Simulation summary

Crystal, Symmetry, Method, Formation energy [eV per atom]
ZnIr₂B, No. 63, r2SCAN, -0.31